Calculated properties

formula, symmetry, method, remark, result
Co7Te3O20, P2/m, r²SCAN+U, -, unit cell volume 288.9 Å³; number of formula units Z 1; volume per atom 9.630 Å³
Cs4Au2BiP, Amm2, DFT-r2SCAN, -, cell volume 641.1 Å³; number of atoms in the cell 16
AcOBr, P4/nmm, r²SCAN+D3(BJ)-ATM, -, unit-cell volume 139.1 Å³; number of formula units Z 2; volume per atom 23.18 Å³
In3GaSe4, Pm, MACE-MPA-0+D3(BJ) (machine-learned potential), -, conventional cell volume 460.5 Å³; number of atoms in the cell 16
orthorhombic calcium dibromide, -, DFT-PBEsol, -, volume of the unit cell (Z = 2) 191.6 Å³; volume per atom 31.94 Å³
Fe7Pb7F34, C2/m, PBEsol0, not the ground state, conventional cell volume (Z = 2) 1346 Å³
InN (indium mononitride), -, MACE-MPA-0+D3(BJ) (machine-learned potential), -, unit cell volume (Z = 2) 63.24 Å³; volume per atom 15.81 Å³
V64CuAl31C32, P-6m2, DFT-r2SCAN, -, cell volume (128 atoms) 1512 Å³; volume per atom 11.81 Å³
BaZnPbGa2, Imm2, DFT-HSE06, -, volume of the unit cell (10 atoms) 253.2 Å³
Nb2MoIr, P4/mmm, DFT-r2SCAN, -, unit cell volume 65.79 Å³; number of formula units Z 1
GaAlBi2, P3m1, DFT-PBEsol, -, unit cell volume 127.3 Å³; number of atoms in the cell 4
La2TiO5, Pnma, DFT-HSE06, -, conventional cell volume (Z = 4) 492.5 Å³
NaLiPb2Cl6, R3, vdW-DF2, -, volume of the unit cell (hexagonal axes) 841.4 Å³; number of formula units Z 3; volume per atom 28.05 Å³
ZnSiN2 (zinc silicon nitride), R3m, PBE+D3(BJ), -, unit cell volume (hexagonal axes) 126.1 Å³; number of atoms in the cell 12
Ni3Zn2Al, P4/mmm, DFT-PBE, -, conventional cell volume 72.75 Å³; number of formula units Z 1
In2AlP3, P-3m1, CHGNet 0.3.0 (machine-learned potential), -, unit-cell volume (6 atoms) 119.3 Å³